{"formula": "CrB-type NbB", "sg": "Cmcm", "xc": "r²SCAN", "unit cell volume [Å³]": 91.34, "number of formula units Z": 4, "volume per atom [Å³]": 11.42}
{"formula": "Fe7Mn3", "sg": "P3m1", "xc": "MACE-MPA-0 (machine-learned potential)", "unit cell volume (Z = 1) [Å³]": 103.7}
{"formula": "FrAg3S2", "sg": "P-3m1", "xc": "SCAN+rVV10", "unit cell volume [Å³]": 181.4, "number of atoms in the cell": 6}
{"formula": "corundum-type V2O3", "sg": "R-3c", "xc": "r²SCAN", "unit cell volume (hexagonal axes) [Å³]": 297.3, "number of formula units Z": 6, "volume per atom [Å³]": 9.910}
{"formula": "ErGa3", "sg": "Pm-3m", "xc": "r²SCAN", "unit cell volume [Å³]": 74.24, "number of atoms in the cell": 4}
{"formula": "BaMg2Cu3", "sg": "P4/mmm", "xc": "r2SCAN+rVV10", "unit cell volume (6 atoms) [Å³]": 114.3, "volume per atom [Å³]": 19.05}
{"formula": "zinc-blende indium phosphide", "sg": "F-43m", "xc": "PBE+SOC", "unit cell volume [Å³]": 211.3, "number of formula units Z": 4}
{"formula": "copper molybdate-III", "xc": "PBEsol", "remark": "doubtful", "unit cell volume [Å³]": 130.7, "number of formula units Z": 2}
{"formula": "Ba4Y2Fe2O11", "sg": "Pmc21", "xc": "r2SCAN+U", "unit cell volume [Å³]": 596.6, "number of formula units Z": 2}
{"formula": "Ga2PAs", "sg": "Cm", "xc": "r²SCAN", "unit cell volume [Å³]": 514.9, "number of atoms in the cell": 24}
{"formula": "HfNb2Mo", "sg": "Immm", "xc": "r²SCAN", "unit cell volume (8 atoms) [Å³]": 145.9}
{"formula": "PtThTe", "sg": "P4/nmm", "xc": "PBE", "unit cell volume (Z = 2) [Å³]": 159.2}
{"formula": "Pb2SnSTe2", "sg": "P3m1", "xc": "PBEsol", "unit cell volume (Z = 1) [Å³]": 179.1}
{"formula": "InGaSSe", "sg": "R3m", "xc": "rev-vdW-DF2", "unit cell volume (hexagonal axes) [Å³]": 613.8, "number of formula units Z": 6}
{"formula": "ordered SnS1.5Se0.5", "sg": "P3m1", "xc": "optB88-vdW", "unit cell volume (6 atoms) [Å³]": 147.9}
{"formula": "Mg6ZrS8", "sg": "Fm-3m", "xc": "PBEsol", "unit cell volume (Z = 4) [Å³]": 1114}
{"formula": "Ba4Mg3Al", "sg": "P4/mmm", "xc": "r2SCAN+SOC", "unit cell volume [Å³]": 321.9, "number of formula units Z": 1}
{"formula": "9R perovskite barium metasilicate", "xc": "PET-OMat-S (machine-learned potential)", "unit cell volume (hexagonal axes) [Å³]": 552.2, "number of atoms in the cell": 45, "volume per atom [Å³]": 12.27}
{"formula": "KZnAsO4", "sg": "C2", "xc": "r²SCAN", "unit cell volume [Å³]": 240.4, "number of atoms in the cell": 14}
{"formula": "ZrNi2Zn3", "sg": "P6/mmm", "xc": "r²SCAN", "unit cell volume (Z = 1) [Å³]": 83.89}
{"formula": "AsI2F3", "sg": "I-4", "xc": "r2SCAN+D4", "unit cell volume [Å³]": 594.2, "number of atoms in the cell": 24}
{"formula": "Ti4PtNi3Si4", "sg": "Pm", "xc": "MACE-MPA-0 (machine-learned potential)", "unit cell volume [Å³]": 164.7, "number of formula units Z": 1}
{"formula": "WPt2Ni2", "sg": "C2/m", "xc": "PBEsol", "unit cell volume (10 atoms) [Å³]": 132.4, "volume per atom [Å³]": 13.24}
{"formula": "Pd2SeS", "sg": "P-4", "xc": "r2SCAN+rVV10", "unit cell volume [Å³]": 295.2, "number of formula units Z": 4}
{"formula": "Ag3PS4", "sg": "P-43n", "xc": "r²SCAN", "unit cell volume (16 atoms) [Å³]": 332.2}
{"formula": "LaRu2GeP", "sg": "I4mm", "xc": "HSE06", "unit cell volume [Å³]": 176.1, "number of atoms in the cell": 10}
{"formula": "AlTlSb2", "sg": "I-42d", "xc": "r²SCAN", "unit cell volume (16 atoms) [Å³]": 529.0}
{"formula": "Li4WO5", "sg": "P-1", "xc": "r2SCAN+U", "unit cell volume (Z = 2) [Å³]": 177.2}
{"formula": "ZrSn3SSe7", "sg": "Cm", "xc": "r2SCAN+rVV10", "unit cell volume [Å³]": 624.1, "number of formula units Z": 2, "volume per atom [Å³]": 26.00}
{"formula": "HfTi3S7O", "sg": "Amm2", "xc": "PBE", "unit cell volume [Å³]": 470.2, "number of atoms in the cell": 24}
{"formula": "Li2RaGeSe4", "sg": "I-42m", "xc": "r²SCAN", "unit cell volume (Z = 2) [Å³]": 430.8, "volume per atom [Å³]": 26.93}
{"formula": "Ba2As", "sg": "P-3m1", "xc": "PBE", "unit cell volume (Z = 1) [Å³]": 160.0}